First-principles data

Compound, Symmetry, Theory, Remark, Arithmetic mean of the Voigt and Reuss shear moduli [GPa], Young's modulus E in the Hill approximation [GPa], C11 [GPa], C12 [GPa], C13 [GPa], C33 [GPa]
Zn6CoLa, "P4/mmm, No. 123", PET-OMat-S (machine-learned potential), not the ground state, 13.10, 37.05, 106.2, 47.07, 61.27, 100.7